DFT results

crystal & symmetry & system & functional & remark & result \\
\hline
KPb$_{3}$ & R-3m & - & PET-OMAD-S (machine-learned potential) & - & wavenumber of the lowest-lying optical phonon at the Brillouin zone centre (negative if imaginary) -35.82 cm⁻¹ \\
Rb$_{3}$YBr$_{6}$ & R-3 & - & SevenNet-0 (machine-learned potential) & - & wavenumber of the lowest-lying optical phonon at the Brillouin zone centre (negative if imaginary) 21.98 cm⁻¹ \\
ScIn$_{2}$AlN$_{4}$ & Amm2 & - & r²SCAN & - & wavenumber of the lowest-lying optical phonon at the Brillouin zone centre (negative if imaginary) 89.94 cm⁻¹; mean κ$_{lat}$ (T = 300 K) 56.21 W/(m K); isotropic average of the lattice thermal conductivity tensor at 300 K in the absence of isotopic disorder 56.56 W/(m K) \\
TiTe$_{2}$ & R3m & - & HSE06+D3(BJ) & - & wavenumber of the lowest-lying optical phonon at the Brillouin zone centre (negative if imaginary) 89.38 cm⁻¹ \\
Ga$_{5}$AlN$_{4}$As$_{2}$ & P3m1 & - & PBEsol & - & wavenumber of the lowest-lying optical phonon at the Brillouin zone centre (negative if imaginary) 37.41 cm⁻¹ \\
CuAlTe$_{2}$ & Pm & pressure: 0.5 GPa & HSE06+D3 & doubtful & wavenumber of the lowest-lying optical phonon at the Brillouin zone centre (negative if imaginary) 30.69 cm⁻¹ \\
Sn2PtS4Se2 & C2/m & +1% biaxial strain in the (100) plane, other dimensions held & rVV10 & - & wavenumber of the lowest-lying optical phonon at the Brillouin zone centre (negative if imaginary) 51.90 cm⁻¹ \\
Zr$_{2}$Te$_{3}$SeCl$_{4}$ & Cm & applied [100]–[010] shear of +1.5% & PBEsol & doubtful: it relaxed to a cell whose proportions differ from the given one's by over 8% & wavenumber of the lowest-lying optical phonon at the Brillouin zone centre (negative if imaginary) 57.60 cm⁻¹ \\
YZrInAl & P4mm & - & HSE06 & - & wavenumber of the lowest-lying optical phonon at the Brillouin zone centre (negative if imaginary) 122.4 cm⁻¹ \\
YRh$_{2}$Ga$_{3}$ & P6/mmm & - & PBEsol & - & wavenumber of the lowest-lying optical phonon at the Brillouin zone centre (negative if imaginary) 48.64 cm⁻¹; ab-plane electron-phonon resistivity at 300 K 52.61 micro-ohm cm; c-axis ρ$_{e}$-ph at 300 K 20.59 micro-ohm cm; electron-phonon coupling constant λ 0.774; electron mean free path at 300 K 5.220 nm \\
Y2In2GaN5 & R-3m & -1.5% biaxial strain in the (10-10) plane & r²SCAN & - & wavenumber of the lowest-lying optical phonon at the Brillouin zone centre (negative if imaginary) 34.30 cm⁻¹ \\
YPdP & P6$_{3}$/mmc & - & HSE06 & - & wavenumber of the lowest-lying optical phonon at the Brillouin zone centre (negative if imaginary) 46.34 cm⁻¹ \\